Simulation summary

DFT-r2SCAN run on tetragonal LiBSe2 [I-42d] finished: Bader charge of Se = -0.86 e